Computed values

## GaCoTi (P-62m)
r²SCAN results
n(Ti 3d) per atom summed over filled states: 2.9
occupied Ti 3d band center relative to the Fermi level: -1.82 eV
n(Co 3d) per atom summed over filled states: 7.9
occupied Co 3d band center relative to the Fermi level: -1.78 eV
n(Ga 4s) per atom summed over filled states: 1.2
occupied Ga 4s band center relative to the Fermi level: -6.96 eV